DFT results

| Formula | Space group | Theory | Wire-grid polarizer extinction ratio at 248 nm [dB] | TM transmittance of the wire-grid polarizer at 248 nm [%] |
|---|---|---|---|---|
| Sr2Fe3O3Se2 | Pbam | Meep, on r2SCAN with the gap of HSE06 | 14.6 | 61 |
| HfTiC2 | R-3m | Meep, on r2SCAN+rVV10 | 34.8 | 44 |